[optB88-vdW] Hf₂MoS₆ (R3̄) (remark: another spin order may be lower): net moment = 2.00 μB/formula unit
[DFT (PBE)] RuPa (Cmcm): net moment = 0.00 μB/formula unit
[r2SCAN meta-GGA] AuRh (Fddd) (remark: another spin order may be lower): magnetic moment = 1.09 μB per formula unit
[DFT (PBEsol)] SnFeF₄ (Cmmm) (remark: another spin order may be lower): net magnetic moment = 4.00 μB/formula unit
[DFT (PBE)] TiGdSi₂ (Pmn2₁): magnetic moment = 0.00 μB per formula unit
[r2SCAN+rVV10] thallium tetrachloroaurate (C2/c): magnetic moment per formula unit = 0.00 μB
[r2SCAN meta-GGA] Fe5GaSn2 (Cmmm) (remark: another spin order may be lower): magnetic moment = 11.99 μB/formula unit
[LDA+SOC] CoMn (Cmmm) (remark: not the ground state): magnetic moment = 0.01 μB per formula unit
[r2SCAN meta-GGA] Al₅C₃N (P6₃/mmc): net moment = 0.00 μB/formula unit
[r2SCAN+rVV10] ZrNa₂RbCsO₄ (Ima2): magnetic moment per formula unit = 0.00 μB
[HISS] Pt₃Pd₃Co₂ (Fmmm) (remark: not the ground state): magnetic moment = 1.83 μB/formula unit
[r2SCAN+rVV10] Sn₃O₅ (Pbca): net moment per formula unit = 0.00 μB